DFT results

Tl₃Cl₂I (112̄0) in P6̄m2 (9.2 Å film) was studied in PBE, where its surface formation energy equals 0.09 J/m^2.